Simulation summary

When Mn2CoZn in No. 225 is calculated with r²SCAN, the magnetic moment is 8.58 μB per formula unit.
We ran GGA-PBEsol on DyInSe2 in No. 166 (remark: another spin order may be lower) and found that its net magnetic moment per f.u. is 4.82 Bohr magnetons.
When Mg(ClO4)2 in No. 12 is calculated with r²SCAN, the net magnetic moment is 0.00 μB per formula unit.
We ran r²SCAN on Sr2Pt2Cu in Immm and found that its net magnetic moment per f.u. is 0.00 Bohr magnetons.
We ran GGA-PBEsol on MgMn3SSe3 in No. 156 (remark: another spin order may be lower) and found that its total spin moment per formula unit is 14.95 μB.
When Ba3V2Si4O14 in No. 5 is calculated with PBE+U (remark: another spin order may be lower), the net magnetic moment is 4.00 μB per formula unit.
When V2TaNbO8 in No. 25 is calculated with HSE03 (remark: another spin order may be lower), the total magnetic moment is 4.00 μB per formula unit.
When Ba8PdAu2Zn in No. 10 is calculated with r²SCAN, the magnetic moment is 0.00 μB/formula unit.
When Ba2SrRhSe6 in No. 225 is calculated with BLYP, the total magnetic moment per formula unit is 0.00 μB.
When Li3MgPt4Te4 in No. 215 is calculated with r2SCAN+rVV10, the magnetic moment is 0.00 μB/formula unit.
We ran r²SCAN on TaNbSi4 in No. 181 and found that its net magnetic moment is 0.00 μB/formula unit.
We ran r²SCAN on WNi9Zn2 in P4/mmm and found that its net magnetic moment per f.u. is 0.00 Bohr magnetons.
We ran r²SCAN on Zr2SnN4 in No. 227 and found that its magnetic moment is 0.00 μB/formula unit.
When CsTlC4O4 in I-4m2 is calculated with r²SCAN, the net magnetic moment is 0.00 μB per formula unit.
When Cs2BaMnBr6 in No. 164 is calculated with rSCAN (remark: another spin order may be lower), the magnetic moment is 5.0 μB per formula unit.
We ran r²SCAN on AgReO4 in Cmcm and found that its total magnetic moment per formula unit is 0.00 μB.